| Compound | Symmetry | Case | Method | Defect formation energy at mid-gap [eV] |
|---|---|---|---|---|
| Si$_{2}$(CN$_{2}$)N$_{2}$ | Aea2, No. 41 | V$_{\mathrm{Si}}$, in equilibrium with the host's decomposition products | r²SCAN with HSE06 band edges | 6.22 |